Computed values

With rev-vdW-DF2, we obtain for TaW$_{6}$Ti [P4/mmm, No. 123] a cell volume V of 128.2 Å³ and a number of formula units Z of 1.

Calculations on NbRu2Al6 [Fmmm] with PET-OMat-S (machine-learned potential) yield a volume of the conventional unit cell (Z = 4) of 540.5 Å³ and a volume per atom of 15.01 Å³.

Calculations on InSe (indium monoselenide) [I4/mmm, No. 139] with PET-MAD-S 1.6 (machine-learned potential) yield a cell volume V (Z = 4) of 198.8 Å³.

Calculations on Al$_{17}$Mo$_{4}$S$_{32}$ [Cmm2, No. 35] with r2SCAN yield a unit-cell volume (Z = 2) of 1909 Å³.

With PBEsol, we obtain for LaPdGe$_{2}$Si [I4mm, No. 107] a cell volume of 190.8 Å³ and a number of formula units Z of 2.

Calculations on CrRhSn$_{2}$ [Amm2, No. 38] with r2SCAN yield a unit cell volume of 485.3 Å³, a number of atoms in the cell of 24 and a volume per atom of 20.22 Å³.

With BLYP, we obtain for ZrCo2P2 [I4/mmm] a volume of the unit cell (Z = 2) of 135.5 Å³.

Calculations on Li$_{2}$IrGa [F$\bar{4}$3m, No. 216] with r2SCAN yield a unit-cell volume of 209.4 Å³ and a number of formula units Z of 4.

With RPBE, we obtain for RuSi$_{2}$ [Fm$\bar{3}$m, No. 225] a conventional cell volume of 186.6 Å³ and a number of atoms in the cell of 12.

Calculations on Cu$_{3}$HfTa$_{6}$O$_{19}$ [P6$_{3}$/m, No. 176] with r2SCAN yield a volume of the unit cell (Z = 2) of 687.9 Å³ and a volume per atom of 11.86 Å³.

Calculations on LiCa2YO4 [Fmmm] with r2SCAN yield a volume of the conventional unit cell of 844.2 Å³, a number of atoms in the cell of 64 and a volume per atom of 13.19 Å³.

Calculations on CuGa$_{4}$MnSe$_{8}$ [R3m, No. 160] with r2SCAN yield a unit cell volume (hexagonal axes) of 906.5 Å³ and a number of formula units Z of 3.

With rev-vdW-DF2, we obtain for Ni$_{2}$As$_{2}$S$_{3}$Se$_{3}$ [R3, No. 146] (remark: doubtful: the cell's symmetry or starting geometry may have kept it from a lower structure) a cell volume V (hexagonal axes) of 582.2 Å³ and a number of formula units Z of 3.

Calculations on Ni$_{6}$TiSiGe$_{3}$ [P$\bar{6}$m2, No. 187] with PBEsol yield a cell volume of 135.8 Å³ and a number of atoms in the cell of 11.

With SG4, we obtain for PbZn$_{5}$Se$_{4}$Te$_{2}$ [P3m1, No. 156] a volume of the conventional unit cell (Z = 1) of 317.1 Å³ and a volume per atom of 26.43 Å³.

With r2SCAN, we obtain for Mg2ScCu [I4/mmm] a cell volume of 312.4 Å³ and a number of atoms in the cell of 16.

Calculations on PtO$_{2}$ (platinum dioxide) [R$\bar{3}$m, No. 166] with LDA+U yield a conventional cell volume (hexagonal axes) of 101.2 Å³ and a number of atoms in the cell of 9.

Calculations on RbNaCdSnCl$_{6}$ [R3, No. 146] with vdW-DF3-opt2 yield a cell volume V (hexagonal axes) of 850.4 Å³ and a number of atoms in the cell of 30.

With PET-MAD-S 1.6 (machine-learned potential), we obtain for Pb$_{7}$S$_{2}$Se$_{5}$ [C2/m, No. 12] a unit cell volume of 805.0 Å³ and a number of atoms in the cell of 28.

With vdW-DF, we obtain for SrPtZnSi2 [F222] a cell volume of 394.7 Å³, a number of atoms in the cell of 20 and a volume per atom of 19.74 Å³.

With PBEsol, we obtain for HfZr$_{3}$O$_{8}$ [C222, No. 21] a unit cell volume of 338.5 Å³ and a number of formula units Z of 2.

Calculations on InCu$_{7}$O$_{4}$ [C2/m, No. 12] with PBE yield a volume of the unit cell (24 atoms) of 351.4 Å³ and a volume per atom of 14.64 Å³.

Calculations on NiGe$_{2}$ (nickel digermanide) [Pnnm, No. 58] with PBEsol yield a cell volume V (Z = 2) of 90.52 Å³.

Calculations on LiCu$_{2}$TaSeS$_{3}$ [C2, No. 5] with HSE06 yield a volume of the conventional unit cell of 769.7 Å³ and a number of formula units Z of 4.

With PBEsol, we obtain for RuNi2Al3 [P4/mmm] a volume of the unit cell of 73.66 Å³ and a number of atoms in the cell of 6.

With PBEsol, we obtain for KScSeTe [R3m] a volume of the unit cell (hexagonal axes, Z = 3) of 337.3 Å³.

With r2SCAN, we obtain for K$_{2}$ReCl$_{2}$F$_{4}$ [P2$_{1}$/m, No. 11] a conventional cell volume (Z = 2) of 462.4 Å³.

Calculations on LiO2I [C2/c] with PBEsol yield a unit cell volume (16 atoms) of 217.6 Å³ and a volume per atom of 13.60 Å³.

Calculations on K$_{2}$ZnGeCl$_{6}$ [R3, No. 146] with HSE06 (remark: doubtful: two programs disagree under PBEsol) yield a volume of the conventional unit cell (hexagonal axes, 30 atoms) of 1024 Å³.

With PBEsol, we obtain for MoSi2-type OsAl$_{2}$ a unit cell volume of 82.69 Å³ and a number of formula units Z of 2.

With PBEsol, we obtain for Sr$_{2}$MgMoO$_{6}$ (strontium magnesium molybdate) [P$\bar{1}$, No. 2] a unit cell volume of 121.6 Å³ and a number of atoms in the cell of 10.

Calculations on MoNbAl$_{4}$ [P2, No. 3] with PBE yield a unit cell volume of 291.9 Å³ and a number of atoms in the cell of 18.